DFT results

PBEsol run on Cd3MgSeS3 (No. 160) finished: incompressibility = 58 GPa
r²SCAN+rVV10 run on SnNi2Se3 (No. 166) finished: Se 4p-band center vs. EF (occupied states) = -4.00 eV
HSE06 run on K2Li2PuO4 (C2/m) finished: computed Eg^dir = 3.61 eV
PBEsol run on ZrTa2VSi2 (Cm) finished: density of electronic states g(E) within roughly 0.2 eV on either side of the Fermi level = 0.736 states/eV per atom, VRH shear modulus G = 115.8 GPa, Hill Young's modulus EH = 288.6 GPa, ρ × λ (directional average) = 13.08 10⁻¹⁶ Ω m², Poisson's ratio (Voigt–Reuss–Hill average) = 0.246, polycrystalline longitudinal sound velocity = 5.919 km s⁻¹